First-principles data

compound; symmetry; case; experiment; theory; remark; result
uranium oxide U3O8; Ama2; -; -; r²SCAN+U; -; "mean Bader charge (U) 2.99 e; mean Bader charge (O) -1.12 e"
cesium cobalt bromide Cs2CoBr4; Pnma; (001) surface; -; r²SCAN+rVV10; -; surface energy 0.16 J/m2
rhodium indium arsenide Rh5In2As; Pbam; -; -; r2SCAN meta-GGA; -; "field gradient Vzz (In) 8.20 ×10²¹ V/m²; field gradient's asymmetry (In) 0.15; quadrupole coupling size (In) 153 MHz; highest NQR line (In) 25.5 MHz; field gradient Vzz (As) 8.36 ×10²¹ V/m²; field gradient's asymmetry (As) 0.33"
V5Sn; Cmmm; -; -; r2SCAN meta-GGA; -; "log moment slope with log volume 7.44; hydrostatic bulk modulus 143 GPa"
YCuTeS; P21/c; -; -; HSE06 hybrid DFT; -; "calculated least direct gap 1.13 eV; calculated band gap with spin-orbit coupling 0.99 eV; calculated least direct gap with spin-orbit coupling 0.99 eV"
Rb2Sc2As2O; I4/mmm; -; -; r²SCAN + SOC; -; "valence spin splitting 0.00 meV; valence spin splitting coefficient α 0.00 eV Å; conduction spin splitting 0.00 meV; conduction spin splitting coefficient α 0.00 eV Å"
chalcopyrite BeSiAs2; I-42d; -; -; DFT (PBEsol); -; "shear modulus (Hill average) 58.26 GPa; Young's modulus (Hill average) 141.3 GPa; elastic constant C11 138.6 GPa; elastic constant C12 53.54 GPa; elastic constant C13 53.40 GPa"
silver manganese vanadium oxide AgMnV2O7; C2; -; -; r²SCAN+U; -; "energy above hull 10 meV/atom; density 4.37 g/cm³"
Sc4P3Se; Cmmm; -; -; r2SCAN meta-GGA; -; energy of formation -1.79 eV/atom
BaPt2P3; P21/c; -; -; r2SCAN meta-GGA; -; r2SCAN gap without the coupling 0.18 eV
intermetallic Ta5Hg; P4/mmm; -; -; HSE06 hybrid DFT; -; lowest optical phonon at the zone centre (negative if imaginary) 42.85 cm⁻¹
C5H2AgN5; Pna21; -; -; r²SCAN+rVV10; -; "electron mass (along c) 2.1 m_e; electron mass (along a) 18 m_e; electron mass (along b) 36 m_e"
calcium tungsten oxide Ca3WO6; R-3; (21-34) surface, top layer Ca, then CaO3, from the bulk band edges; -; HSE06 hybrid DFT; -; surface electron affinity 1.45 eV
Cd7ZnS5Se3; P3m1; substitutional P on the Se site (site 1 of 3), 1/9 substitution; -; HSE06 hybrid DFT; -; "calculated widest gap near the Fermi level 1.345 eV; calculated gap between filled and empty levels 0.000 eV"
ordered Ga0.2Al0.8P; Imm2; hole-type charge carriers; -; HSE06 + SOC; -; "Seebeck coefficient at 600 K (doping 1e+18 per cm³) 666 μV/K; Seebeck coefficient at 600 K (doping 1e+19 per cm³) 468 μV/K; Seebeck coefficient at 600 K (doping 1e+20 per cm³) 273 μV/K; Seebeck coefficient at 600 K (doping 1e+21 per cm³) 102 μV/K"
zirconium tantalum nitride Zr5TaN6; C2/m; -; -; r2SCAN meta-GGA; -; bulk modulus 277 GPa
lead scandium osmium oxide Pb2ScOsO6; R3; -; -; HSE06 hybrid DFT; the magnetic order is undecided; "largest atomic moment 1.43 μB; magnetisation 0.00 T"
intermetallic VFeRuAl; F-43m; -; -; r2SCAN meta-GGA; -; calculated band gap 0.00 eV
AcMgOsO6; P312; -; -; r2SCAN meta-GGA; -; "energy above hull 9 meV/atom; cohesive energy 5.64 eV/atom; density 7.13 g/cm³; formation energy with spin-orbit coupling -2.263 eV/atom"
manganese scandium oxide MnScO3; P21/c; T/K = 300; -; r²SCAN+U; -; "lattice thermal conductivity within one 100 nm grain (a) 2.8 W/(m K); lattice thermal conductivity within one 100 nm grain (b) 2.9 W/(m K); lattice thermal conductivity within one 100 nm grain (c) 2.6 W/(m K)"
Zn7S3Te2Se2; Imm2; -; -; HSE06 hybrid DFT; doubtful: it includes the strain energy of another functional's geometry; energy of mixing from Zn7S3Te4 and Zn7S3Se4 in the Imm2 structure 7.402 meV/atom
chromium uranium selenide CrUSe4; P2/m; -; -; r²SCAN+rVV10 shifted to the HSE06 gap; -; "calculated onset above band gap 0.49 eV; onset of direct absorption at 10 per μm 2.05 eV; direct absorption at 589 nm 13 per μm; efficiency of an ideal solar cell 0.5 μm thick by direct absorption 19.6 %"
silver cadmium gallium sulfide AgCd2GaS4; Pmn21; -; -; HSE06 hybrid DFT; -; energy of formation -0.72 eV/atom
B4C; Cm; -; B4C (R-3m): bulk modulus 234.9 GPa (ceramic, 298 K, ultrasonic); r2SCAN meta-GGA; -; "highest mode slope 4.2 cm-1/GPa; highest mode Gruneisen parameter 0.64; least Gruneisen parameter of modes from 50 cm-1 -0.74; bulk modulus 245 GPa"